Computed values

Crystal	Space group	System	expt.	Functional	Remark	Result
Rb₂AuTaSe₄	No. 70	-	-	r²SCAN+rVV10	-	calculated minimum direct band gap 2.17 eV; calculated E_gap with SO coupling 2.13 eV
MoCr₃Al₂C₂	No. 156	under biaxial strain of +0.5% in the (101̄0) plane	-	PET-OMat-S (machine-learned potential)	-	energy difference ΔE with respect to the unstrained lattice 0.635 meV per atom; direction-averaged in-plane stress σip (positive for tension) 1.758 GPa
HfO2	Pca21	Al on Hf's site next to Mg on Hf's site	-	PBE0	-	Eb ((Al_Hf-Mg_Hf)′′′ formed from Al_Hf′ + Mg_Hf′′, energy released on pairing) -0.11 eV
Cr₂Ru	No. 227	gap: HSE06	-	Meep, on PBEsol	-	mask-induced best-focus difference between two pitches 15.6 nm; dense-line contrast of the mask 91.1 %
NiRhIr	No. 107	-	-	r²SCAN	-	Ni 3d partial density of states at the Fermi level per eV per Ni atom 1.16; Rh 4d partial density of states at the Fermi level per eV per Rh atom 1.03; Ir 5d partial density of states at the Fermi level per eV per Ir atom 1.22
Zr₄RuPd	No. 65	-	-	r²SCAN	-	450 nm reflectance 55 %; 550 nm reflectance 59 %; 633 nm reflectance 60 %; 650 nm reflectance 60 %
CaPd6Bi2	P-3m1	-	-	r²SCAN	-	E_form -0.36 eV/atom
Na3Ag3Sb2	R-3m	-	-	HSE06	-	lowest zone-center optical phonon frequency (negative if imaginary) 40.99 cm-1
junction between AlSb₀.₂₅As₀.₇₅ and CdSe₀.₄₃₇₅S₀.₅₆₂₅, strained to GaP₀.₃₁₂₅Sb₀.₆₈₇₅ (110)	-	-	-	HSE06 with spin–orbit coupling	-	VBO (AlSb0.25As0.75 relative to CdSe0.4375S0.5625) 1.053 eV; calculated band gap of AlSb0.25As0.75 1.588 eV; calculated band gap of CdSe0.4375S0.5625 1.714 eV
Zn₃GaRhO₆	No. 160	at T = 300 K	-	r²SCAN	-	3rd-order/2nd-order force ratio in percent for thermal displacements with classical statistics 17; four-phonon scattering as a percentage of all scattering of heat-carrying phonons 9; coherences' conductivity κC as a percentage of total lattice thermal conductivity 1
rhombohedral CuAlO₂(011̄2) on a rhombohedral GeTe(112̄0) substrate	-	-	-	r²SCAN+rVV10 with HSE06 band edges	-	VBO (CuAlO₂ relative to GeTe) -1.18 eV; CBO (CuAlO₂ relative to GeTe) 1.61 eV
Pd₃GaO₆	No. 65	-	-	r²SCAN	-	Pd 4d orbital occupancy per atom 8.2; occupied Pd 4d band center relative to the Fermi level -3.91 eV; Ga 4s orbital occupancy per atom 0.6; occupied Ga 4s band center relative to the Fermi level -6.88 eV; Ga 4p orbital occupancy per atom 0.7; occupied Ga 4p band center relative to the Fermi level -5.12 eV
PtH₂Br₄	No. 2	-	-	r²SCAN+rVV10	-	distance to the convex hull 65 meV per atom; cohesive energy (E_coh) 2.60 eV/atom; crystallographic density Dx 5.28 g/cm3; formation energy with SOC -0.197 eV/atom
C₁₇H₁₅NS₄	No. 1	-	-	rVV10	doubtful: the cell isn't fully relaxed	E_form 0.01 eV/atom
InGa₂AlAs₄	No. 25	-	-	evGW0@PBEsol	-	calculated band-gap energy 1.25 eV
AgScTe₂O₈	No. 65	-	-	r²SCAN	-	Ag 4d orbital occupancy per atom 9.7; occupied Ag 4d band center relative to the Fermi level -2.05 eV; Sc 3d orbital occupancy per atom 1.1; occupied Sc 3d band center relative to the Fermi level -4.70 eV; Te 5s orbital occupancy per atom 0.8; occupied Te 5s band center relative to the Fermi level -11.63 eV
In₅Ga₄Sn	No. 8	-	-	r²SCAN	-	In 5s orbital occupancy per atom 1.2; occupied In 5s band center relative to the Fermi level -4.95 eV; In 5p orbital occupancy per atom 1.7; occupied In 5p band center relative to the Fermi level -3.73 eV; Ga 4s orbital occupancy per atom 1.2; occupied Ga 4s band center relative to the Fermi level -5.68 eV
amorphous Si61Al39 oxynitride with 17% N	-	-	-	r²SCAN+rVV10	a learned potential made the glass; this method failed its lab check; its conductivities tend to be low	κAF(100 K) 0.453 W/(m K); κAF(150 K) 0.677 W/(m K); κAF(200 K) 0.841 W/(m K); κAF(250 K) 0.961 W/(m K); κAF(400 K) 1.17 W/(m K); κAF(500 K) 1.24 W/(m K)
LaYPtCu	Amm2	-	-	PBEsol	-	lowest zone-center optical phonon frequency (negative if imaginary) 72.35 cm-1; electron-phonon interaction constant lambda 0.483; 300 K electron mean free path 4.416 nm
Mg₄ZnO₅	No. 12	Hᵢ	-	HSE06	-	E(+/-) - E_VBM 4.33 eV; E_CBM - E(+/-) 1.07 eV
Ca₂Ni₇InP₃	No. 119	-	-	r²SCAN	-	elastic tensor component C11 220 GPa; elastic tensor component C12 67.4 GPa; elastic tensor component C13 117 GPa; elastic tensor component C33 195 GPa; elastic tensor component C44 71.6 GPa; elastic tensor component C66 40.3 GPa
Ca₂AgZn	No. 11	-	-	r²SCAN	-	elastic tensor component C46 -1.5 GPa
fluorite CaF₂(110) on a tetragonal SnO(001) substrate	-	-	-	r²SCAN+rVV10 with HSE06 band edges	-	VBO (CaF₂ relative to SnO) -4.48 eV; CBO (CaF₂ relative to SnO) 4.77 eV
Sr₂IrIn₈ (001)	No. 123	terminated by 2 In over SrIn	-	r²SCAN	-	WF 3.99 eV
Na₃BeAlSi₂O₈	No. 18	-	-	r²SCAN	-	EFG tensor eigenvalue Vzz for Be 0.046 ×10²¹ V/m²; Be-site field-gradient asymmetry parameter 0.40; magnitude of the Be quadrupole coupling constant 0.059 MHz; highest nuclear quadrupole resonance frequency of beryllium 0.030 MHz; EFG tensor eigenvalue Vzz for Al 0.33 ×10²¹ V/m²; Al-site field-gradient asymmetry parameter 0.07
KTmSe2	R-3m	-	-	HSE06	4f levels left out	calculated band-gap energy 2.77 eV
hexagonal MoSe₂(0001) covered by fluorite-type HgF₂(100), coincidence cell 2	-	-	-	r²SCAN+rVV10	-	W_sep 0.388 J m⁻²; shortest interatomic distance across the interface 2.95 angstrom
InAl₂SnS₆	No. 15	-	-	r²SCAN	-	modulus of rigidity (G) 25.6 GPa; Young's modulus of elasticity 67.9 GPa; transverse contraction ratio 0.32; crystallographic density Dx 3.60 g/cm3; bulk modulus under hydrostatic loading 64.4 GPa; Ranganathan–Ostoja-Starzewski anisotropy index 1.0
PbZr₃O₄F₆	No. 225	-	-	r²SCAN	-	average QTAIM charge of Pb 1.58 e; average QTAIM charge of Zr 2.78 e; average QTAIM charge of O -1.30 e; average QTAIM charge of F -0.79 e
YZrO3	C2	-	-	r²SCAN	-	crystallographic density Dx 5.48 g/cm3; signed distance to the hull of all other phases (positive above) 87 meV per atom; cohesive energy (E_coh) 7.24 eV/atom
Mg₂NiGaO₆	No. 146	under biaxial strain of -1% in the (0001) plane	-	GAM	-	magnetic moment 0.10 Bohr magnetons per atom
junction between AlAs and Ge, strained to Cd₀.₆₂₅Mg₀.₃₇₅S (110)	-	-	the interface of Ge with AlAs: valence band offset 0.93 eV (Ge's edge is the higher, 300 K)	HSE06 with spin–orbit coupling	-	VBO (AlAs relative to Ge) -1.25 eV; calculated band gap of AlAs 1.90 eV; calculated band gap of Ge 0.239 eV